We ran r²SCAN on TcCeSi (Pnma, #62) and found that its Ce 5d contribution to N(E$_F$) in states per eV per Ce atom is 0.64, its Ce 4f contribution to N(E$_F$) in states per eV per Ce atom is 1.52, its Tc 4d contribution to N(E$_F$) in states per eV per Tc atom is 0.93 and its Si 3p contribution to N(E$_F$) in states per eV per Si atom is 0.31.